Computed values

According to LDA, TlCuGeS$_{4}$ in I-4 has a volume of the conventional unit cell of 300.7 Å³ and a number of formula units Z of 2. At the r²SCAN+rVV10 level, Ga$_{2}$Zn$_{2}$S$_{5}$ in C2 shows a volume of the conventional unit cell (18 atoms) of 367.4 Å³. According to r²SCAN+rVV10, Ge$_{2}$SeBr$_{2}$ in Pmn2$_{1}$ has a volume of the conventional unit cell of 279.0 Å³, a number of atoms in the cell of 10 and a volume per atom of 27.90 Å³. According to r²SCAN+D3(BJ), HfS$_{2}$ in Fd-3m has a volume of the conventional unit cell of 1077 Å³, a number of atoms in the cell of 48 and a volume per atom of 22.44 Å³. At the r²SCAN+rVV10 level, LiMgPdSn in F-43m shows a volume of the conventional unit cell of 266.7 Å³ and a number of formula units Z of 4. At the r2SCAN level, CdCaSe$_{2}$ in P2/m shows a volume of the conventional unit cell of 219.0 Å³, a number of atoms in the cell of 8 and a volume per atom of 27.37 Å³. At the r²SCAN+U level, NpAlAcO$_{6}$ in P312 shows a volume of the conventional unit cell of 130.7 Å³, a number of formula units Z of 1 and a volume per atom of 14.52 Å³. According to r2SCAN, BaCa5YBi2AlO6 in Cmcm has a volume of the conventional unit cell (Z = 4) of 1357 Å³. At the r2SCAN level, Sr$_{2}$Na$_{4}$SiP$_{4}$ in Cc shows a volume of the conventional unit cell of 1081 Å³ and a number of atoms in the cell of 44. According to SevenNet-l3i5 (machine-learned potential), Pd$_{4}$Mo$_{4}$VTi$_{3}$ in Amm2 has a volume of the conventional unit cell of 375.2 Å³ and a number of atoms in the cell of 24. At the r²SCAN+rVV10 level, CuICl$_{2}$ in P-1 shows a volume of the conventional unit cell of 217.5 Å³, a number of atoms in the cell of 8 and a volume per atom of 27.19 Å³. At the SevenNet-l3i5 (machine-learned potential) level, PdPbO$_{2}$ in Imma shows a volume of the conventional unit cell (Z = 4) of 255.4 Å³. At the BLYP level, BaHo2CuO5 in Pnma shows a volume of the conventional unit cell of 519.8 Å³, a number of atoms in the cell of 36 and a volume per atom of 14.44 Å³. According to PBE, Sc$_{2}$Zn$_{2}$O$_{5}$ in P6$_{3}$/mmc has a volume of the conventional unit cell (18 atoms) of 227.4 Å³. At the PBE+D4 level, Bi$_{2}$Te$_{2}$Se in R-3m shows a volume of the conventional unit cell (hexagonal axes) of 477.8 Å³ and a number of formula units Z of 3. At the MACE-MPA-0 (machine-learned potential) level, ScTi3C4 in Cmmm shows a volume of the conventional unit cell (Z = 2) of 172.2 Å³.